Computed values

* hexagonal niobium diboride (NbB2): PET-OMAD-S (machine-learned potential) 298.15 K entropy 40.65 J/(mol K); vs observed: standard entropy = 39 J/(mol K) (298 K)
* 2H-carborundum (SiC) (P63mc): DFT (PBEsol) 298.15 K entropy 17.236 J/(mol K); vs observed: SiC (phase not stated): standard entropy = 3.935 cal/(mol K) (298 K)
* wurtzite AlAs (P63mc): DFT (PBEsol) 298.15 K entropy 55.88 J/(mol K); vs observed: AlAs (cubic, F-43m): standard entropy = 60.2 J/(mol K) (298 K)
* rhombohedral HgK4P2 (R-3m): PET-OMAD-S (machine-learned potential) 298.15 K entropy 308.84 J/(mol K)
* hexagonal SnTi2 (P63/mmc): PET-OMAD-S (machine-learned potential) 298.15 K entropy 94.38 J/(mol K)
* rutile germanium oxide (GeO2): PET-OMAD-S (machine-learned potential) 298.15 K entropy 43.32 J/(mol K); vs observed: standard entropy = 40 J/(mol K) (tetragonal, 298 K)
* magnesium metagermanate ilmenite (MgGeO3): DFT (PBEsol) 298.15 K entropy 71.20 J/(mol K); vs observed: MgGeO3 (phase not stated): standard entropy = 70.5 J/(mol K) (298 K)
* trigonal AlBP2 (P3m1): DFT (PBEsol) 298.15 K entropy 67.68 J/(mol K)
* α-NbPd3: PET-OMAD-S (machine-learned potential) 298.15 K entropy 136.92 J/(mol K)
* WC-type VN (P-6m2): PET-OMAD-S (machine-learned potential) 298.15 K entropy 21.82 J/(mol K); vs observed: VN (NaCl type, Fm-3m): standard entropy = 37 J/(mol K) (298 K)
* trigonal GaIn2N3 (P-3m1): PET-OMAD-S (machine-learned potential) 298.15 K entropy 142.08 J/(mol K)
* ruthenium metal (Ru): DFT (PBEsol) 298.15 K entropy 27.46 J/(mol K); vs observed: standard entropy = 6.82 cal/(mol K) (298 K, low-temperature calorimetry)
* trigonal GeSi (P-3m1): DFT (PBEsol) 298.15 K entropy 51.96 J/(mol K)
* CaZn5 (P6/mmm): DFT (PBEsol) 298.15 K entropy 226.26 J/(mol K)
* hexagonal niobium(IV) carbide (NbC) (P-6m2): PET-OMAD-S (machine-learned potential) 298.15 K entropy 36.42 J/(mol K); vs observed: NbC (Fm-3m): standard entropy = 35.1 J/(mol K) (298 K)
* rhombohedral AlInN2 (R3m): PET-OMAD-S (machine-learned potential) 298.15 K entropy 67.00 J/(mol K)
* trigonal In3Pd2 (P-3m1): PET-OMAD-S (machine-learned potential) 298.15 K entropy 210.55 J/(mol K)
* trigonal In2PSb (P3m1): PET-OMAD-S (machine-learned potential) 298.15 K entropy 156.64 J/(mol K)
* trigonal Ga3Ni2 (P-3m1): PET-OMAD-S (machine-learned potential) 298.15 K entropy 164.00 J/(mol K)
* hexagonal lanthanum oxysulphide (La2O2S): DFT (PBEsol) 298.15 K entropy 131.80 J/(mol K)
* AlB2-type titanium diboride (TiB2) (P6/mmm): DFT (PBEsol) 298.15 K entropy 27.279 J/(mol K); vs observed: standard entropy = 6.808 cal/(mol K) (298 K)
* Zn2SeTe (R3m): DFT (PBEsol) 298.15 K entropy 154.20 J/(mol K)
* SrCu2Se2 (I4/mmm): PET-OMAD-S (machine-learned potential) 298.15 K entropy 212.60 J/(mol K)
* trigonal BInNP (P3m1): PET-OMAD-S (machine-learned potential) 298.15 K entropy 70.08 J/(mol K)